Calculated properties

* Y3CoSi3 (space group C2/m): r2SCAN energy above the hull (EAH) 11 meV atom⁻¹, cohesive energy (E_coh) 5.25 eV/atom, total DOS at the Fermi energy 0.51 per eV per atom, band-structure Sommerfeld coefficient γ_band 8.47 mJ/(mol K²), density ρ 4.93 g/cm³
* CsOsRhP2 (space group I-4m2): r2SCAN energy above the hull (EAH) 0.0 meV atom⁻¹, cohesive energy (E_coh) 4.94 eV/atom, total DOS at the Fermi energy 0.25 per eV per atom, band-structure Sommerfeld coefficient γ_band 2.95 mJ/(mol K²), density ρ 7.13 g/cm³, ΔHf (incl. SOC) -0.727 eV/atom
* CrRuP2 (space group #36): r2SCAN energy above the hull (EAH) 41 meV atom⁻¹, cohesive energy (E_coh) 4.73 eV/atom, total DOS at the Fermi energy 0.19 per eV per atom, band-structure Sommerfeld coefficient γ_band 1.80 mJ/(mol K²), density ρ 6.62 g/cm³
* Sc5Ga2Bi (space group I4/mcm): r2SCAN energy above the hull (EAH) 2 meV atom⁻¹, cohesive energy (E_coh) 4.16 eV/atom, total DOS at the Fermi energy 0.85 per eV per atom, band-structure Sommerfeld coefficient γ_band 15.92 mJ/(mol K²), density ρ 5.41 g/cm³, ΔHf (incl. SOC) -0.635 eV/atom
* Sc10Sb3Te3 (space group #189): r2SCAN energy above the hull (EAH) 64 meV atom⁻¹, cohesive energy (E_coh) 4.37 eV/atom, total DOS at the Fermi energy 0.49 per eV per atom, band-structure Sommerfeld coefficient γ_band 18.6 mJ/(mol K²), density ρ 5.45 g/cm³, ΔHf (incl. SOC) -0.947 eV/atom
* Sc2Ag2C (space group #166): r2SCAN energy above the hull (EAH) 67 meV atom⁻¹, cohesive energy (E_coh) 4.63 eV/atom, total DOS at the Fermi energy 0.40 per eV per atom, band-structure Sommerfeld coefficient γ_band 4.75 mJ/(mol K²), density ρ 6.10 g/cm³
* Hf2TiNi9 (space group P4/mmm): r2SCAN energy above the hull (EAH) 33 meV atom⁻¹, cohesive energy (E_coh) 5.40 eV/atom, total DOS at the Fermi energy 0.16 per eV per atom, band-structure Sommerfeld coefficient γ_band 4.6 mJ/(mol K²), density ρ 10.58 g/cm³, ΔHf (incl. SOC) -0.462 eV/atom
* YPaS4 (space group #12): r2SCAN+rVV10 vib. entropy (50 K) 23.4 J/(mol K), vib. entropy (100 K) 62.4 J/(mol K), vib. entropy (200 K) 135.0 J/(mol K), vib. entropy (298 K) 187.2 J/(mol K), vib. entropy (600 K) 286.8 J/(mol K), vib. entropy (1000 K) 362.4 J/(mol K)
* RuW3CN3 (space group Amm2): PBEsol+DMFT γ 8.008 mJ/(mol K²)
* La4Pd3O8 (space group I4/mmm), -0.8% biaxial strain in the (001) plane: PBEsol+DMFT γ 11.08 mJ/(mol K²)
* Ca2CoSi (space group #42): r2SCAN+rVV10 energy above the hull (EAH) 161 meV atom⁻¹, cohesive energy (E_coh) 3.81 eV/atom, total DOS at the Fermi energy 0.76 per eV per atom, band-structure Sommerfeld coefficient γ_band 7.12 mJ/(mol K²), density ρ 2.69 g/cm³
* Nb2Se (space group P4/nmm), sheet, 1 layer: PBEsol+DMFT γ 5.415 mJ/(mol K²)
* Ca2Ag5Ga3 (space group #36): r2SCAN energy above the hull (EAH) 76 meV atom⁻¹, cohesive energy (E_coh) 2.95 eV/atom, total DOS at the Fermi energy 0.37 per eV per atom, band-structure Sommerfeld coefficient γ_band 8.7 mJ/(mol K²), density ρ 6.91 g/cm³
* CaPtIn3 (space group #62): r2SCAN energy above the hull (EAH) 45 meV atom⁻¹, cohesive energy (E_coh) 3.64 eV/atom, total DOS at the Fermi energy 0.26 per eV per atom, band-structure Sommerfeld coefficient γ_band 3.05 mJ/(mol K²), density ρ 8.13 g/cm³, ΔHf (incl. SOC) -0.638 eV/atom
* Mg2Rh5SnSi2 (space group #127): r2SCAN energy above the hull (EAH) 12 meV atom⁻¹, cohesive energy (E_coh) 5.07 eV/atom, total DOS at the Fermi energy 0.24 per eV per atom, band-structure Sommerfeld coefficient γ_band 5.5 mJ/(mol K²), density ρ 8.03 g/cm³, ΔHf (incl. SOC) -0.743 eV/atom
* GeSi2O6 (space group #15): r2SCAN vib. entropy (50 K) 12.6 J/(mol K), vib. entropy (100 K) 37.8 J/(mol K), vib. entropy (200 K) 92.7 J/(mol K), vib. entropy (298 K) 142.2 J/(mol K), vib. entropy (600 K) 259.2 J/(mol K), vib. entropy (1000 K) 361.8 J/(mol K)
* V8Mn2Fe (space group #12): r2SCAN energy above the hull (EAH) 21 meV atom⁻¹, cohesive energy (E_coh) 4.50 eV/atom, total DOS at the Fermi energy 0.53 per eV per atom, band-structure Sommerfeld coefficient γ_band 13.9 mJ/(mol K²), density ρ 6.94 g/cm³
* NbVP (space group #62): r2SCAN isochoric molar heat capacity at 50 K 8.7 J/(mol K), isochoric molar heat capacity at 100 K 30.6 J/(mol K), isochoric molar heat capacity at 200 K 55.5 J/(mol K), isochoric molar heat capacity at 298 K 64.8 J/(mol K), isochoric molar heat capacity at 600 K 72.0 J/(mol K), isochoric molar heat capacity at 1000 K 73.8 J/(mol K)
* TiRhSi (space group P21/m): r2SCAN energy above the hull (EAH) 15 meV atom⁻¹, cohesive energy (E_coh) 5.94 eV/atom, total DOS at the Fermi energy 0.59 per eV per atom, band-structure Sommerfeld coefficient γ_band 4.17 mJ/(mol K²), density ρ 6.92 g/cm³
* CrB (space group #63), sheared by +2.25% between the [001] and [010] axes: PBEsol+DMFT γ 4.090 mJ/(mol K²)
* τ-Ni21Sn2B6: r2SCAN energy above the hull (EAH) 0.0 meV atom⁻¹, cohesive energy (E_coh) 5.14 eV/atom, total DOS at the Fermi energy 0.55 per eV per atom, band-structure Sommerfeld coefficient γ_band 37.4 mJ/(mol K²), density ρ 8.84 g/cm³, ΔHf (incl. SOC) -0.261 eV/atom
* Ni2Ag3 (space group #166): PBEsol+DMFT γ 22.290 mJ/(mol K²)
* CoIr3Ni (space group Cm): PBEsol+DMFT γ 22.995 mJ/(mol K²)
* La2Cu (space group #63): r2SCAN energy above the hull (EAH) 71 meV atom⁻¹, cohesive energy (E_coh) 3.96 eV/atom, total DOS at the Fermi energy 1.19 per eV per atom, band-structure Sommerfeld coefficient γ_band 8.43 mJ/(mol K²), density ρ 6.63 g/cm³
* amorphous Fe64Si20B16: r2SCAN (remark: a learned potential made the glass) vibrational entropy at 300 K 2.91 k_B per atom, zero-point vibrational energy 50.8 meV atom⁻¹
* TlNiUS3 (space group #63): r2SCAN energy above the hull (EAH) 0.0 meV atom⁻¹, cohesive energy (E_coh) 4.68 eV/atom, total DOS at the Fermi energy 0.27 per eV per atom, band-structure Sommerfeld coefficient γ_band 3.78 mJ/(mol K²), density ρ 7.10 g/cm³, ΔHf (incl. SOC) -1.149 eV/atom
* InSc (space group #123): PBEsol absolute entropy at 298.15 K 74.72 J/(mol K)
* ordered TaW0.5Mo0.5 (space group #123): PBEsol+DMFT γ 3.418 mJ/(mol K²)
* GaC3N5 (space group Pmmn): PET-MAD, harmonic, on a structure that the potential relaxed and DFT didn't MLIP ratio of the top to the bottom of the first phonon gap (1 if gapless) 1.06, zero-point energy from a machine-learned potential 135.0 meV atom⁻¹, vibrational entropy at 298 K by a learned potential 99.9 J/(mol K)
* ordered Mg0.5Hg0.5S (space group #8): PBEsol lowest ω_opt(Γ) (< 0 if imaginary) 47.40 cm-1, average high-frequency dielectric constant 7.342, directionally averaged linear coefficient of thermal expansion (CTE) at 300 K 13.76 10⁻⁶/K, mean Gruneisen parameter ⟨γ⟩ (300 K) 1.202, Cp at 300 K 46.44 J/(mol K), absolute entropy at 298.15 K 69.98 J/(mol K)
* C36 Laves phase ScFe2: r2SCAN vib. entropy (50 K) 3.3 J/(mol K), vib. entropy (100 K) 19.5 J/(mol K), vib. entropy (200 K) 55.2 J/(mol K), vib. entropy (298 K) 81.6 J/(mol K), vib. entropy (600 K) 131.7 J/(mol K), vib. entropy (1000 K) 169.5 J/(mol K)
* CoIr2 (space group #71): r2SCAN energy above the hull (EAH) 47 meV atom⁻¹, cohesive energy (E_coh) 6.28 eV/atom, total DOS at the Fermi energy 1.11 per eV per atom, band-structure Sommerfeld coefficient γ_band 7.86 mJ/(mol K²), density ρ 18.64 g/cm³, ΔHf (incl. SOC) 0.035 eV/atom